[r2SCAN with HSE06 band edges] strontium lanthanum gallate (SrLaGaO4) [I4mm], Si incorporated on the Ga sublattice (SiGa), in the growth regime where the defect forms most readily (remark: further charges may be stable): defect formation energy at the valence band maximum (q = +1) = -1.70 eV, defect formation energy at the valence band maximum (q = 0) = 3.07 eV
[PET-MAD-S 1.6+D3(BJ) (machine-learned potential)] PoTe3Se8 [C2]: bulk modulus B = 18 GPa
[DFT (r2SCAN)] lanthanum gold tin germanide La2Au4SnGe3 [P-4m2]: occupation n_4p per Ge atom = 3.0, occupied Ge 4p band center relative to the Fermi level = -3.45 eV
[r2SCAN+rVV10] Cs2RbAs2Cl9 [P-3m1]: average self-force constant of Cs = 29 N/m, average self-force constant of Rb = 13 N/m, average self-force constant of As = 144 N/m, average self-force constant of Cl = 52 N/m